Computed values

## Ru₂ZrSn (P4/mmm, #123)
DFT-r2SCAN results
absorptance averaged over the solar spectrum in the opaque limit: 50 %
T_vis of a 10 nm film: 21 %
hyperbolic spectral bandwidth Δ(ħω): 0.00 eV
average interband ε₂ between 800 and 2500 nm: 23

## RhGeO₄ (I4₁md, #109)
DFT-r2SCAN results
absorptance averaged over the solar spectrum in the opaque limit: 76 %
T_vis of a 10 nm film: 71 %
hyperbolic spectral bandwidth Δ(ħω): 0.00 eV
average interband ε₂ between 800 and 2500 nm: 8.3

## LiSr₂Ge₃ (Fmmm, #69)
DFT-r2SCAN results
absorptance averaged over the solar spectrum in the opaque limit: 61 %
T_vis of a 10 nm film: 33 %
hyperbolic spectral bandwidth Δ(ħω): 0.00 eV
average interband ε₂ between 800 and 2500 nm: 11

## Sr₂MnO₃Br (P4/nmm, #129)
r2SCAN+U+rVV10 results
absorptance averaged over the solar spectrum in the opaque limit: 88 %
T_vis of a 10 nm film: 88 %
hyperbolic spectral bandwidth Δ(ħω): 0.00 eV
average interband ε₂ between 800 and 2500 nm: 2.0